crystal & symmetry & method & remark & net moment per formula unit [μB] \\
\hline
C$_{12}$H$_{12}$Cu$_{3}$N$_{8}$ & P$\bar{1}$ & r2SCAN+rVV10 & - & 1.00 \\
ZrSBr & F$\bar{4}$3m & r2SCAN & - & 0.00 \\
VMnP & Pnma & r2SCAN & - & 0.00 \\
FeTaTeSe2 & Pm & LDA & not the ground state & 2.32 \\
CoRu3Ge2Si2 & Pm & PBEsol & another spin order may be lower & 0.54 \\
FeCo$_{3}$ & P$\bar{6}$m2 & r2SCAN & - & 8.00 \\
TiMoN2 & P3m1 & PW91 & - & 0.15 \\
CuMg$_{2}$GaS$_{4}$ & Pmn2$_{1}$ & r2SCAN+rVV10 & - & 0.00 \\